Y2RhPt3Ga4 (P-4m2, #115) was studied in DFT (r2SCAN), where its elastic constant (C11) equals 152 GPa, its elastic constant (C12) equals 141 GPa, its elastic constant (C13) equals 131 GPa, its elastic constant (C33) equals 173 GPa, its elastic constant (C44) equals 40.0 GPa and its elastic constant (C66) equals 50.4 GPa. Within DFT (r2SCAN), Na2Cr2TiS6 (C2/m) is found to have an elastic constant (C46) of 8.8 GPa. Ca2GeSi (P21/m) was studied in DFT (r2SCAN), where its elastic constant (C46) equals 5.1 GPa. Pd2PtZn (P4/mmm, #123) was studied in DFT (r2SCAN), where its elastic constant (C11) equals 295 GPa, its elastic constant (C12) equals 118 GPa, its elastic constant (C13) equals 173 GPa, its elastic constant (C33) equals 233 GPa, its elastic constant (C44) equals 94.0 GPa and its elastic constant (C66) equals 56.3 GPa. Within DFT (r2SCAN), GaAl2C (R-3m, #166) is found to have an elastic constant (C11) of 249 GPa, an elastic constant (C12) of 46.3 GPa, an elastic constant (C13) of 10.0 GPa, an elastic constant (C33) of 380 GPa, an elastic constant (C44) of 21.5 GPa and an elastic constant (C14) of -18.6 GPa. Within DFT (r2SCAN), Ba2ZnAl7 (P-4m2, #115) is found to have an elastic constant (C11) of 94.4 GPa, an elastic constant (C12) of 22.9 GPa, an elastic constant (C13) of 38.7 GPa, an elastic constant (C33) of 98.7 GPa, an elastic constant (C44) of 39.6 GPa and an elastic constant (C66) of 36.7 GPa. Within DFT (r2SCAN), Ba3CaRhO6 (R-3c, #167) is found to have an elastic constant (C11) of 165 GPa, an elastic constant (C12) of 76.2 GPa, an elastic constant (C13) of 59.8 GPa, an elastic constant (C33) of 206 GPa, an elastic constant (C44) of 49.9 GPa and an elastic constant (C14) of 2.1 GPa. Within DFT (r2SCAN), KBCF6 (P21/c, #14) is found to have an elastic constant (C46) of -0.8 GPa. Within r2SCAN+U, InGaCrF6 (C2, #5) is found to have an elastic constant (C44) of 10.8 GPa, an elastic constant (C55) of 9.7 GPa, an elastic constant (C66) of 12.4 GPa, an elastic constant (C15) of 2.6 GPa, an elastic constant (C25) of -4.9 GPa and an elastic constant (C35) of -1.3 GPa. Within DFT (r2SCAN), IrCuZn (C2/m) is found to have an elastic constant (C11) of 327 GPa, an elastic constant (C12) of 154 GPa, an elastic constant (C13) of 129 GPa, an elastic constant (C22) of 239 GPa, an elastic constant (C23) of 174 GPa and an elastic constant (C33) of 282 GPa. Ca3Zn4Si4 (Immm, #71) was studied in DFT (r2SCAN), where its elastic constant (C11) equals 164 GPa, its elastic constant (C12) equals 25.5 GPa, its elastic constant (C13) equals 39.0 GPa, its elastic constant (C22) equals 110 GPa, its elastic constant (C23) equals 30.7 GPa and its elastic constant (C33) equals 173 GPa. Within r2SCAN+rVV10, Cd(CH4N2S)2(SCN)2·2H2O (P-1, #2) is found to have an elastic constant (C45) of -0.2 GPa, an elastic constant (C46) of 0.8 GPa and an elastic constant (C56) of -2.3 GPa. Within DFT (r2SCAN), Sc2Zr3Al3 (Pm, #6) is found to have an elastic constant (C46) of 23.1 GPa. Ba3CrTi2O9 (C2/m) was studied in r2SCAN+U, where its elastic constant (C11) equals 335 GPa, its elastic constant (C12) equals 98.1 GPa, its elastic constant (C13) equals 85.2 GPa, its elastic constant (C22) equals 343 GPa, its elastic constant (C23) equals 85.8 GPa and its elastic constant (C33) equals 352 GPa. Within DFT (r2SCAN), Ca3ZnGa2 (P4/mmm) is found to have an elastic constant (C11) of 60.1 GPa, an elastic constant (C12) of 29.4 GPa, an elastic constant (C13) of 31.4 GPa, an elastic constant (C33) of 58.6 GPa, an elastic constant (C44) of 42.5 GPa and an elastic constant (C66) of 41.1 GPa. Within r2SCAN+U, CsVP2O7 (P21/c, #14) is found to have an elastic constant (C11) of 101 GPa, an elastic constant (C12) of 41.2 GPa, an elastic constant (C13) of 34.9 GPa, an elastic constant (C22) of 115 GPa, an elastic constant (C23) of 27.5 GPa and an elastic constant (C33) of 150 GPa. Within r2SCAN+U, NiMn2SnO6 (P1, #1) is found to have an elastic constant (C24) of 6.5 GPa, an elastic constant (C25) of 1.9 GPa, an elastic constant (C26) of -3.9 GPa, an elastic constant (C34) of 19.0 GPa, an elastic constant (C35) of 3.4 GPa and an elastic constant (C36) of -0.2 GPa. Within r2SCAN+rVV10, CuInTeS (R3m) is found to have an elastic constant (C11) of 86.7 GPa, an elastic constant (C12) of 55.4 GPa, an elastic constant (C13) of 40.6 GPa, an elastic constant (C33) of 101 GPa, an elastic constant (C44) of 18.2 GPa and an elastic constant (C14) of -8.2 GPa. Sc2AgAu (P4/mmm, #123) was studied in DFT (r2SCAN), where its elastic constant (C11) equals 164 GPa, its elastic constant (C12) equals 58.9 GPa, its elastic constant (C13) equals 86.6 GPa, its elastic constant (C33) equals 136 GPa, its elastic constant (C44) equals 53.5 GPa and its elastic constant (C66) equals 24.8 GPa. CoMn2S4 (Fd-3m, #227) was studied in DFT (r2SCAN), where its elastic constant (C11) equals 101 GPa, its elastic constant (C12) equals 61.7 GPa and its elastic constant (C44) equals 47.6 GPa. Within r2SCAN+U, Ba3CrZr2O9 (C2/m, #12) is found to have an elastic constant (C44) of 106 GPa, an elastic constant (C55) of 106 GPa, an elastic constant (C66) of 104 GPa, an elastic constant (C15) of -0.3 GPa, an elastic constant (C25) of 7.3 GPa and an elastic constant (C35) of 3.8 GPa. Pd7ZnAs2 (I4/mmm) was studied in DFT (r2SCAN), where its elastic constant (C11) equals 208 GPa, its elastic constant (C12) equals 134 GPa, its elastic constant (C13) equals 136 GPa, its elastic constant (C33) equals 194 GPa, its elastic constant (C44) equals 55.5 GPa and its elastic constant (C66) equals 58.8 GPa. Ti6C2ON3 (C2/m) was studied in DFT (r2SCAN), where its elastic constant (C11) equals 506 GPa, its elastic constant (C12) equals 136 GPa, its elastic constant (C13) equals 140 GPa, its elastic constant (C22) equals 528 GPa, its elastic constant (C23) equals 146 GPa and its elastic constant (C33) equals 522 GPa. Sr2Pt6GaB (R-3m, #166) was studied in DFT (r2SCAN), where its elastic constant (C11) equals 197 GPa, its elastic constant (C12) equals 88.4 GPa, its elastic constant (C13) equals 116 GPa, its elastic constant (C33) equals 189 GPa, its elastic constant (C44) equals 51.1 GPa and its elastic constant (C14) equals -17.1 GPa. Within DFT (r2SCAN), Ba5Pt2Zn5 (C2/m, #12) is found to have an elastic constant (C11) of 42.4 GPa, an elastic constant (C12) of 24.4 GPa, an elastic constant (C13) of 12.4 GPa, an elastic constant (C22) of 50.7 GPa, an elastic constant (C23) of 17.4 GPa and an elastic constant (C33) of 43.1 GPa. Within DFT (r2SCAN), Pd2Ag3 (P4/mmm, #123) is found to have an elastic constant (C11) of 129 GPa, an elastic constant (C12) of 130 GPa, an elastic constant (C13) of 126 GPa, an elastic constant (C33) of 132 GPa, an elastic constant (C44) of 81.6 GPa and an elastic constant (C66) of 83.4 GPa. Within DFT (r2SCAN), Bi4ZnO9 (P2/c) is found to have an elastic constant (C46) of 1.7 GPa. Within r2SCAN+rVV10, Na3DyCl6 (P21/c, #14) is found to have an elastic constant (C46) of 0.0 GPa. La2NiCuGe2 (P-6m2) was studied in DFT (r2SCAN), where its elastic constant (C11) equals 148 GPa, its elastic constant (C12) equals 76.1 GPa, its elastic constant (C13) equals 53.1 GPa, its elastic constant (C33) equals 133 GPa and its elastic constant (C44) equals 42.0 GPa. FeV6Sb3O24 (R3) was studied in r2SCAN+U, where its elastic constant (C15) equals 0.5 GPa. Within DFT (r2SCAN), Ta4MoAs4 (I4/m, #87) is found to have an elastic constant (C16) of 12.9 GPa. CuFeF6 (R-3, #148) was studied in r2SCAN+U, where its elastic constant (C11) equals 77.2 GPa, its elastic constant (C12) equals -20.8 GPa, its elastic constant (C13) equals 32.3 GPa, its elastic constant (C33) equals 122 GPa, its elastic constant (C44) equals 63.6 GPa and its elastic constant (C14) equals -28.8 GPa.